Q: What does r²SCAN give for Zr3Zn2 (C2/m)?
A: The unscreened Drude plasma frequency ħω_p is 2.05 eV, the lowest of the three principal unscreened plasma energies is 1.84 eV, the lowest plasmon energy is 15.10 eV, the solar absorptance at zero transmittance is 42 %, the T_vis of a 10 nm film is 20 % and the width of the photon-energy range with hyperbolic dispersion is 0.00 eV.

Task: estimate the r²SCAN result for Zn4AuAg (F-43m, No. 216).
Answer: unscreened Drude plasma frequency ħω_p 5.98 eV, lowest plasmon energy 10.19 eV, plasmonic FOM (−Re ε/Im ε) at 633 nm 0.09, solar absorptance at zero transmittance 31 %, T_vis of a 10 nm film 10 % and average interband ε₂ between 800 and 2500 nm 37

Q: What does r²SCAN give for Sn2InMg9 (P4/mmm, No. 123)?
A: The unscreened Drude plasma frequency ħω_p is 6.55 eV, the lowest of the three principal unscreened plasma energies is 6.23 eV, the lowest plasmon energy is 12.09 eV, the plasmonic FOM (−Re ε/Im ε) at 633 nm is 0.60, the solar absorptance at zero transmittance is 25 % and the T_vis of a 10 nm film is 13 %.

Task: estimate the r²SCAN result for Ti6WAl5 (Cmmm).
Answer: unscreened Drude plasma frequency ħω_p 2.78 eV, lowest of the three principal unscreened plasma energies 2.39 eV, lowest plasmon energy 17.11 eV, solar absorptance at zero transmittance 42 %, T_vis of a 10 nm film 20 % and width of the photon-energy range with hyperbolic dispersion 0.00 eV

Task: estimate the r2SCAN+U result for Ni7CaO12 (Im-3, No. 204).
Answer: unscreened Drude plasma frequency ħω_p 2.79 eV, solar absorptance at zero transmittance 61 %, T_vis of a 10 nm film 55 % and average interband ε₂ between 800 and 2500 nm 13

Task: estimate the r²SCAN result for In2Rh6C (P4/mmm, No. 123).
Answer: unscreened Drude plasma frequency ħω_p 4.07 eV, lowest of the three principal unscreened plasma energies 3.68 eV, lowest plasmon energy 20.62 eV, plasmonic FOM (−Re ε/Im ε) at 633 nm 0.36, solar absorptance at zero transmittance 36 % and T_vis of a 10 nm film 21 %

Task: estimate the r²SCAN result for Y6As3PSe2 (C2/m, No. 12).
Answer: unscreened Drude plasma frequency ħω_p 4.14 eV, lowest of the three principal unscreened plasma energies 4.00 eV, lowest plasmon energy 1.39 eV, width of the transparent window on the high-energy side of the plasmon 0.35 eV, solar absorptance at zero transmittance 60 % and T_vis of a 10 nm film 60 %

Task: estimate the r2SCAN+rVV10 result for YTeS (Immm, No. 71).
Answer: unscreened Drude plasma frequency ħω_p 4.34 eV, lowest of the three principal unscreened plasma energies 0.22 eV, lowest plasmon energy 2.63 eV, threshold photon energy ħω_ib for interband absorption 0.94 eV, width of the transparent window on the high-energy side of the plasmon 0.00 eV and solar absorptance at zero transmittance 59 %

Q: What does r²SCAN give for AlCu2Sc (Fm-3m, No. 225)?
A: The unscreened Drude plasma frequency ħω_p is 5.14 eV, the lowest plasmon energy is 14.61 eV, the plasmonic FOM (−Re ε/Im ε) at 633 nm is 0.37, the solar absorptance at zero transmittance is 45 %, the T_vis of a 10 nm film is 39 % and the average interband ε₂ between 800 and 2500 nm is 21.

Task: estimate the r²SCAN result for AuZr4As (P4/mcc, No. 124).
Answer: unscreened Drude plasma frequency ħω_p 3.21 eV, lowest of the three principal unscreened plasma energies 2.63 eV, lowest plasmon energy 15.92 eV, plasmonic FOM (−Re ε/Im ε) at 633 nm 0.07, solar absorptance at zero transmittance 40 % and T_vis of a 10 nm film 22 %

Task: estimate the r²SCAN result for Ag2Ta2O7 (Fd-3m).
Answer: unscreened Drude plasma frequency ħω_p 1.48 eV, solar absorptance at zero transmittance 77 %, T_vis of a 10 nm film 86 % and average interband ε₂ between 800 and 2500 nm 7.0

Q: What does r²SCAN give for Ni3Y2 (Cmce, No. 64)?
A: The unscreened Drude plasma frequency ħω_p is 2.67 eV, the lowest of the three principal unscreened plasma energies is 2.53 eV, the lowest plasmon energy is 12.83 eV, the plasmonic FOM (−Re ε/Im ε) at 633 nm is 0.17, the solar absorptance at zero transmittance is 39 % and the T_vis of a 10 nm film is 21 %.